crystal & symmetry & functional & bulk modulus K [GPa] \\
\hline
Mo2NiB2 & Immm & r2SCAN & 315 \\
K2SO4 & Pnma & r2SCANh & 35 \\
Sc2Si2O7 (scandium disilicate) & P21/m & r2SCAN & 127 \\
CaYPd4Ga2 & P-6m2 & PBEsol & 89 \\